DFT-r2SCAN gives dolomite-type SrSn(BO$_3$)$_2$ a unit cell volume (hexagonal axes) of 357.6 Å³, a number of formula units Z of 3 and a volume per atom of 11.92 Å³.
DFT-PBEsol predicts that SrCa$_3$O$_4$ [Pm$\bar{3}$m, cubic] has a cell volume (8 atoms) of 115.6 Å³.
DFT-r2SCAN predicts that antiperovskite Lu$_3$AlC [Pm$\bar{3}$m, cubic] has a cell volume (Z = 1) of 105.0 Å³ and a volume per atom of 20.99 Å³.
DFT-r2SCAN gives Ti2CoIr2CuGa2 [P-4m2] a unit-cell volume of 110.0 Å³ and a number of atoms in the cell of 8.
DFT-r2SCAN predicts that In4AlSb5 [Cm] has a volume of the conventional unit cell of 679.9 Å³, a number of atoms in the cell of 20 and a volume per atom of 33.99 Å³.
DFT-r2SCAN predicts that NiRhIr6 [P4/mmm] has a cell volume V of 110.4 Å³ and a number of atoms in the cell of 8.
r²SCAN+D3(BJ) gives Sc3GaC [P63/mmc] a unit cell volume of 176.7 Å³ and a number of atoms in the cell of 10.
DFT-r2SCAN gives zinc-blende CuCl a unit-cell volume of 153.8 Å³ and a number of atoms in the cell of 8.